First-principles data

Within optB86b-vdW, NdMgSb2 (Pbcm, No. 57) is found to have a volume of 27 Å³ per atom.
Within r²SCAN with HSE06 band edges, a Cr atom occupying a Si lattice site (CrSi) in KSi2P3 (C2/c, No. 15) (site 8f at 0.22 0.44 0.63) (remark: further charges may be stable) is found to have an emission width at 300 K (electron capture at charge +1) of 0.28 eV.